{"formula": "Ca2Ta2O7", "sg": "P-1", "xc": "DFT-r2SCAN", "volume of the conventional unit cell (Z = 2) [Å³]": 326.3, "volume per atom [Å³]": 14.83}
{"formula": "ZnTe", "sg": "P6₄22", "xc": "optB86b-vdW", "volume of the conventional unit cell [Å³]": 156.1, "number of formula units Z": 3}
{"formula": "Sr3Ga2GeSi", "sg": "Imm2", "xc": "DFT-r2SCAN", "volume of the conventional unit cell (Z = 2) [Å³]": 380.7}
{"formula": "HfZr₃Mo₂Si₄", "sg": "Amm2", "xc": "HISS", "volume of the conventional unit cell (20 atoms) [Å³]": 334.5}
{"formula": "MgTiRh₆B", "sg": "F4̄3m", "xc": "DFT-PBEsol", "volume of the conventional unit cell (Z = 4) [Å³]": 478.8}
{"formula": "Ga₃Al₂As₄Sb", "sg": "R3m", "xc": "r2SCAN+D3(BJ)", "volume of the conventional unit cell (hexagonal axes) [Å³]": 711.5, "number of formula units Z": 3}
{"formula": "Li₂AgTl", "sg": "Fm3̄m", "xc": "PET-OMat-S (machine-learned potential)", "volume of the conventional unit cell (16 atoms) [Å³]": 288.5, "volume per atom [Å³]": 18.03}
{"formula": "orthorhombic perovskite KNbO₃", "xc": "MACE-MPA-0 (machine-learned potential)", "volume of the conventional unit cell [Å³]": 137.5, "number of formula units Z": 2, "volume per atom [Å³]": 13.75}
{"formula": "Y₃MgPt₄Sb₄", "sg": "P4̄3m", "xc": "DFT (LDA)", "volume of the conventional unit cell (12 atoms) [Å³]": 265.6}
{"formula": "Mg₄Pt₂PdAu", "sg": "R3̄m", "xc": "PET-OMat-S (machine-learned potential)", "volume of the conventional unit cell (hexagonal axes, Z = 3) [Å³]": 394.6}
{"formula": "ScMgCu₄", "sg": "F4̄3m", "xc": "DFT-r2SCAN", "volume of the conventional unit cell (24 atoms) [Å³]": 343.2}
{"formula": "TiVO4", "sg": "I41md", "xc": "r2SCAN+U", "volume of the conventional unit cell (24 atoms) [Å³]": 243.1, "volume per atom [Å³]": 10.13}
{"formula": "Sc2Si4O11", "sg": "C2/c", "xc": "DFT-r2SCAN", "volume of the conventional unit cell [Å³]": 780.0, "number of atoms in the cell": 68, "volume per atom [Å³]": 11.47}
{"formula": "ZnCdAs₈", "sg": "P1̄", "xc": "DFT-PBEsol", "volume of the conventional unit cell [Å³]": 225.6, "number of formula units Z": 1}
{"formula": "Lu", "sg": "P63/mmc", "xc": "DFT-r2SCAN", "volume of the conventional unit cell (2 atoms) [Å³]": 57.93}
{"formula": "In3GaP2As2", "sg": "Amm2", "xc": "PET-MAD-S 1.6+D3(BJ) (machine-learned potential)", "volume of the conventional unit cell [Å³]": 404.3, "number of formula units Z": 2}
{"formula": "SrMgF₄", "sg": "P4/mmm", "xc": "DFT-PBE", "volume of the conventional unit cell [Å³]": 81.20, "number of formula units Z": 1}
{"formula": "Hf₃VN₄", "sg": "P6̄m2", "xc": "DFT-PBEsol", "volume of the conventional unit cell [Å³]": 85.51, "number of formula units Z": 1, "volume per atom [Å³]": 10.69}
{"formula": "Sc₄Sb₂PS", "sg": "P2/m", "xc": "DFT-r2SCAN", "volume of the conventional unit cell [Å³]": 173.0, "number of atoms in the cell": 8}
{"formula": "TaNbW12", "sg": "Cmmm", "xc": "GFN1-xTB (tight binding)", "volume of the conventional unit cell [Å³]": 468.7, "number of formula units Z": 2}
{"formula": "Cs2SeS2", "sg": "Cmc21", "xc": "PET-OMat-S (machine-learned potential)", "volume of the conventional unit cell [Å³]": 750.5, "number of atoms in the cell": 20, "volume per atom [Å³]": 37.52}
{"formula": "Sc₂CuGa₂", "sg": "P4/mbm", "xc": "DFT-r2SCAN", "volume of the conventional unit cell (10 atoms) [Å³]": 177.4}
{"formula": "Y₃Cu₂PdIn₃", "sg": "P6̄2m", "xc": "HISS", "volume of the conventional unit cell [Å³]": 192.5, "number of formula units Z": 1}
{"formula": "MnO", "sg": "Pm-3n", "xc": "r2SCAN+U", "volume of the conventional unit cell [Å³]": 195.7, "number of formula units Z": 6}
{"formula": "Ti₅RhSb₂", "sg": "I4/mcm", "xc": "DFT-r2SCAN", "volume of the conventional unit cell [Å³]": 569.3, "number of atoms in the cell": 32}
{"formula": "In₅P₃S₃", "sg": "Cm", "xc": "r2SCAN+rVV10", "volume of the conventional unit cell [Å³]": 571.3, "number of formula units Z": 2}
{"formula": "HgZnO2", "sg": "R-3m", "xc": "DFT-HSE06", "volume of the conventional unit cell (hexagonal axes) [Å³]": 164.0, "number of formula units Z": 3}
{"formula": "Kr", "sg": "Fm3̄m", "xc": "rVV10", "volume of the conventional unit cell (4 atoms) [Å³]": 169.1}
{"formula": "TiW₂", "sg": "I4/mmm", "xc": "PET-OMat-S (machine-learned potential)", "volume of the conventional unit cell [Å³]": 96.93, "number of formula units Z": 2, "volume per atom [Å³]": 16.16}
{"formula": "BaPb2F6", "sg": "I4/mmm", "xc": "HSEsol", "volume of the conventional unit cell [Å³]": 317.3, "number of formula units Z": 2}
{"formula": "Ge₅OSe₄", "sg": "P3̄", "xc": "r2SCAN+rVV10", "volume of the conventional unit cell (60 atoms) [Å³]": 1342}
{"formula": "ScAlN2", "sg": "Cm", "xc": "DFT-PBEsol", "volume of the conventional unit cell [Å³]": 283.4, "number of formula units Z": 6, "volume per atom [Å³]": 11.81}